{"formula": "MnFeSi5", "sg": "Cmcm", "xc": "DFT-r2SCAN", "cell volume V [Å³]": 731.4, "number of formula units Z": 8}
{"formula": "Sc2InAlGaN5", "sg": "Cm", "xc": "SCAN+rVV10", "unit cell volume [Å³]": 212.4, "number of atoms in the cell": 20}
{"formula": "intermetallic Hf2TcPd", "sg": "Fm-3m", "xc": "DFT-r2SCAN", "unit-cell volume (16 atoms) [Å³]": 280.6}
{"formula": "Ti2B2C", "sg": "P6_3/mmc", "xc": "DFT-r2SCAN", "unit-cell volume (10 atoms) [Å³]": 91.90}
{"formula": "intermetallic Co4Ni5Pt", "sg": "Amm2", "xc": "DFT-PBEsol", "cell volume V [Å³]": 218.6, "number of formula units Z": 2}
{"formula": "BaMg4Pd2", "sg": "P42/mnm", "xc": "DFT-r2SCAN", "unit cell volume [Å³]": 319.2, "number of formula units Z": 2}
{"formula": "SnMgGe2N4", "sg": "Cm", "xc": "PET-OMAD-S (machine-learned potential)", "cell volume V (16 atoms) [Å³]": 213.1}
{"formula": "ordered CdS0.5Se0.5", "sg": "Cm", "xc": "DFT-r2SCAN", "unit cell volume (24 atoms) [Å³]": 651.6}
{"formula": "Zn5SeTe4", "sg": "Imm2", "xc": "PET-OMat-S+D3(BJ) (machine-learned potential)", "unit cell volume [Å³]": 540.5, "number of formula units Z": 2}
{"formula": "Ti8C6SbAs", "sg": "P2/m", "xc": "GFN1-xTB (tight binding)", "volume of the unit cell (Z = 1) [Å³]": 175.9, "volume per atom [Å³]": 10.99}
{"formula": "LiH5C3O4", "sg": "P2_1/c", "xc": "rev-vdW-DF2", "conventional cell volume [Å³]": 449.8, "number of formula units Z": 4}
{"formula": "TiN (titanium nitride)", "xc": "PBEsol, at 300 K with vibrations, on the crystal relaxed again in that", "cell volume V (8 atoms) [Å³]": 75.12}